Computed values

Calculations on FeB-type TiSi [#62] with MACE-MPA-0 (machine-learned potential) yield a unit cell volume of 117.8 Å³, a number of atoms in the cell of 8 and a volume per atom of 14.72 Å³.

Calculations on In₄AlAs₄Sb [#160] with PBEsol yield a unit cell volume (hexagonal axes) of 850.6 Å³ and a number of formula units Z of 3.

Calculations on Co₃Al [#139] with SOGGA yield a unit cell volume (Z = 2) of 87.07 Å³.

Calculations on BaEuI₂F₂ [#99] with r²SCAN+rVV10 yield a unit cell volume (Z = 1) of 161.0 Å³.

With PBEsol, we obtain for Cs₂BaCd₂Te₄ [#12] a unit cell volume (Z = 2) of 721.5 Å³.

Calculations on NbCo₃Si₄ [#146] with HISS yield a unit cell volume (hexagonal axes) of 287.1 Å³ and a number of atoms in the cell of 24.

With r²SCAN, we obtain for CdZn₃SeS₃ [#38] a unit cell volume of 347.7 Å³ and a number of formula units Z of 2.

With r²SCAN, we obtain for LaPr₇Nb₈O₃₂ [#5] a unit cell volume of 1315 Å³, a number of formula units Z of 2 and a volume per atom of 13.70 Å³.

Calculations on NbWS₃Te [#25] with PBE+D3(BJ) yield a unit cell volume (12 atoms) of 235.2 Å³ and a volume per atom of 19.60 Å³.

Calculations on 2H-SnS₂ with MACE-MPA-0+D3(BJ) (machine-learned potential) yield a unit cell volume of 66.60 Å³ and a number of atoms in the cell of 3.

Calculations on NaK₂I₃ [#12] with r²SCAN yield a unit cell volume (12 atoms) of 489.1 Å³.

With MACE-MPA-0 (machine-learned potential), we obtain for VPd₃ [#69] a unit cell volume of 237.2 Å³ and a number of formula units Z of 4.

With r²SCAN, we obtain for CsZnScTe₃ [#63] a unit cell volume (Z = 4) of 830.4 Å³.

With HSE06, we obtain for WRu2Cu [Cmcm] a unit cell volume of 218.8 Å³, a number of atoms in the cell of 16 and a volume per atom of 13.67 Å³.

With MACE-MPA-0 (machine-learned potential), we obtain for RbIBr₂ [#194] a unit cell volume (8 atoms) of 447.4 Å³.

With PBE, we obtain for Li₃VF₆ [#148] a unit cell volume (hexagonal axes, 60 atoms) of 652.3 Å³.

Calculations on SnSiO₄ [#187] with rigid-ion Morse (force field) yield a unit cell volume of 270.2 Å³, a number of formula units Z of 2 and a volume per atom of 22.52 Å³.

With r²SCAN, we obtain for CoPt2Si6 [P-3m1] a unit cell volume (9 atoms) of 132.4 Å³.

Calculations on SbPS₄ [#5] with r²SCAN+D4 yield a unit cell volume (12 atoms) of 291.1 Å³.

Calculations on FeSi-type PtAl with MEAM (force field) yield a unit cell volume (Z = 4) of 116.0 Å³.

With GFN1-xTB (tight binding), we obtain for W₃NbS₅Se₃ [#156] (remark: doubtful: it relaxed to a cell whose proportions differ from the given one's by over 8%) a unit cell volume of 209.5 Å³, a number of atoms in the cell of 12 and a volume per atom of 17.46 Å³.

Calculations on Sc₆Si₂GeSe₃ [#12] with r²SCAN yield a unit cell volume (Z = 2) of 497.4 Å³.

Calculations on PtI3 [P321] with PBEsol yield a unit cell volume of 396.1 Å³, a number of atoms in the cell of 12 and a volume per atom of 33.01 Å³.

With SevenNet-0 (machine-learned potential), we obtain for RbBiSTe [R3m] a unit cell volume (hexagonal axes) of 415.9 Å³ and a number of formula units Z of 3.